DFT results

We ran r2SCAN on hexagonal Ta4GaC3 (0001) (P63/mmc) (Ta-terminated, with C beneath) and found that its work function Φ is 4.8 eV.

We ran PBEsol on a slab model of the (100) surface of TaWMo (about 13 Å thick, with cobalt in place of the outermost molybdenum) and found that its work function Φ is 4.0 eV.

We ran PBEsol on the (110) surface of Co2PtNi2 (I4/mmm) (3.6 Å film) and found that its work function Φ is 5.1 eV.

When tetragonal BaOs2P2 (103) (I4/mmm) (Os-terminated, with P beneath) is calculated with r2SCAN, the work function Φ is 3.9 eV.

When orthorhombic SrPd2Al (011) (Pnma) is calculated with r2SCAN, the work function Φ is 2.1 eV.

When tetragonal LaPdAuGe2 (001) (P4/nmm) (Pd-terminated, with 2 Ge beneath) is calculated with r2SCAN, the work function Φ is 4.5 eV.

We ran r2SCAN on cubic Ta8CN7 (311) (Fm-3m) (terminated by half a layer of Ta, with 4 N, 4 Ta and CN3 beneath) and found that its work function Φ is 3.9 eV.

We ran r2SCAN on tetragonal Ti4CoBi2 (101) (I4/mcm) (film thickness 6.5 Å) and found that its work function Φ is 3.7 eV.

When the (101) surface of TaNb2 (I4/mmm) is calculated with r2SCAN, the work function Φ is 3.6 eV.

We ran r2SCAN on the (110) surface of Ti3W (Fm-3m) (ending in Ti3W over Ti3W) and found that its work function Φ is 4.2 eV.

When cubic Li2RuAl (110) (F-43m) is calculated with r2SCAN, the work function Φ is 3.8 eV.

When tetragonal SmOs4B4 (001) (P42/n) (Os2B2-terminated, with Sm beneath) is calculated with r2SCAN, the work function Φ is 4.4 eV.

When orthorhombic TaOsP (210) (Pnma) is calculated with r2SCAN, the work function Φ is 4.5 eV.

We ran r2SCAN on orthorhombic Y3Ge7 (001) (Cmmm) (Y3Ge2-terminated, with 5 Ge beneath) and found that its work function Φ is 3.4 eV.

We ran HISS on the (001) surface of Pt2Cu3 (P42/m) (7.6 Å film) and found that its work function Φ is 5.2 eV.

We ran r2SCAN+rVV10 on tetragonal CdSnAs2 (101) (P-4m2) (terminated by 2 As, with CdSn beneath) and found that its work function Φ is 5.5 eV.

When a 2D sheet of rhombohedral Sn2Se3 (R-3m) (1-layer) is calculated with LDA, the work function Φ is 5.3 eV.

When orthorhombic Y3Rh (010) (Pnma) is calculated with r2SCAN, the work function Φ is 2.9 eV.

We ran r2SCAN on orthorhombic ScRhSi (001) (Pnma) (Sc-terminated, with Si beneath) and found that its work function Φ is 3.0 eV.

When orthorhombic Hf5Rh2In4 (120) (Pbam) is calculated with r2SCAN, the work function Φ is 4.1 eV.

When orthorhombic Ca3SbN (011) (Cmcm) is calculated with r2SCAN, the work function Φ is 2.6 eV.

When cubic CuGaGe (110) (F-43m) (film thickness 6.1 Å) is calculated with r2SCAN+SOC, the work function Φ is 4.7 eV.

We ran r2SCAN on tetragonal TiCo2Al3 (110) (P4/mmm) (film thickness 6.0 Å) and found that its work function Φ is 4.5 eV.

When cubic Sc2InS4 (310) (Fd-3m) is calculated with r2SCAN, the work function Φ is 4.1 eV.

When monoclinic La6SbTe3S2 (010) (C2/m) (film thickness 13.0 Å) is calculated with r2SCAN+SOC, the work function Φ is 2.3 eV.

When hexagonal TaAg2 (21-30) (P6/mmm) is calculated with r2SCAN, the work function Φ is 4.9 eV.

We ran r2SCAN on orthorhombic Ba2ReO5 (101) (Pnma) (terminated by 2 O, with Ba beneath) and found that its work function Φ is 2.2 eV.

When orthorhombic LaCo4Ru (110) (Cmmm) is calculated with PBEsol, the work function Φ is 2.8 eV.

When rhombohedral Sr14Al8Ge3 (01-12) (R-3) (terminated by half a layer of Sr, with Al beneath) is calculated with r2SCAN, the work function Φ is 2.8 eV.

We ran r2SCAN on a slab model of the (10-10) surface of Sr2Cu3Al6 (around 13 Å in thickness, indices relative to the ordered structure's axes) and found that its work function Φ is 3.0 eV.

We ran r2SCAN on orthorhombic BaAu (150) (Cmcm) and found that its work function Φ is 2.3 eV.

We ran r2SCAN on hexagonal Zr5MnSb3 (0001) (P-62m) (terminated by half a layer of Zr, with Mn beneath) and found that its work function Φ is 3.3 eV.